Simulation summary

Sc2ReOs3 in P63/mmc / DFT-r2SCAN / net magnetic moment 0.00 μB/formula unit
MnFe4Pt4Ni in P4mm / MS1 (remark: another spin order may be lower) / net moment 17.94 μB per formula unit